Compound & Space group & Method & Result \\
\hline
cadmium beryllium telluride CdBe$_{4}$Te$_{5}$ & No. 119 & DFT (r2SCAN) & shear modulus 32 GPa; Young's modulus 81 GPa \\
strontium zinc oxide Sr$_{2}$ZnO$_{3}$ & No. 15 & DFT (r2SCAN) & shear modulus 46.1 GPa; Young's modulus 118 GPa; Poisson ratio 0.28; density 5.30 g/cm³; hydrostatic bulk modulus 84.7 GPa; universal anisotropy index 0.99 \\
hafnium zirconium nitride Hf$_{2}$ZrN & No. 166 & DFT (r2SCAN) & shear modulus 78 GPa; Young's modulus 198 GPa \\
BeCN$_{2}$ & No. 7 & DFT (r2SCAN) & shear modulus 72 GPa; Young's modulus 176 GPa \\
Ruddlesden-Popper NaYTiO$_{4}$ & No. 57 & DFT (r2SCAN) & shear modulus 52.8 GPa; Young's modulus 138 GPa; Poisson ratio 0.31; density 4.27 g/cm³; hydrostatic bulk modulus 118 GPa; universal anisotropy index 0.75 \\
Ti(PO$_{3}$NH$_{3}$)(PO$_{4}$) & No. 143 & r²SCAN+D4 & shear modulus 35 GPa; Young's modulus 81 GPa \\
copper zinc gallium sulfide CuZnGaS$_{3}$ & No. 24 & DFT (r2SCAN) & shear modulus 38 GPa; Young's modulus 99 GPa \\
Hf3Si3As2Te & Pnma & DFT (r2SCAN) & shear modulus 85 GPa; Young's modulus 206 GPa \\
yttrium zinc silicide Y$_{2}$ZnSi$_{3}$ & No. 70 & DFT (r2SCAN) & shear modulus 66 GPa; Young's modulus 161 GPa \\
LuBiSe2 & R-3m & r²SCAN+rVV10 & shear modulus 17 GPa; Young's modulus 46 GPa \\
Fe2O(PO4) & Pnma & r²SCAN+U & shear modulus 52 GPa; Young's modulus 138 GPa \\
La2FeIr4Ge3 & P-4m2 & DFT (r2SCAN) & shear modulus 56.3 GPa; Young's modulus 151 GPa; Poisson ratio 0.34; density 11.9 g/cm³; hydrostatic bulk modulus 161 GPa; universal anisotropy index 0.14 \\
WPt$_{9}$Al$_{2}$ intermetallic & No. 123 & DFT (r2SCAN) & shear modulus 98.8 GPa; Young's modulus 262 GPa; Poisson ratio 0.33; density 18.4 g/cm³; hydrostatic bulk modulus 255 GPa; universal anisotropy index 0.27 \\
Pd$_{2}$Sn$_{3}$ intermetallic & No. 194 & DFT (r2SCAN) & shear modulus 33.5 GPa; Young's modulus 90.5 GPa; Poisson ratio 0.35; density 8.79 g/cm³; hydrostatic bulk modulus 99.7 GPa; universal anisotropy index 0.43 \\
Ba4Ge2Te5Se3 & P1 & r²SCAN+rVV10 & shear modulus 13.6 GPa; Young's modulus 35.3 GPa; Poisson ratio 0.30; density 5.35 g/cm³; hydrostatic bulk modulus 28.7 GPa; universal anisotropy index 1.7 \\
FeCo2 & I4/mmm & DFT (r2SCAN) & shear modulus 120 GPa; Young's modulus 300 GPa \\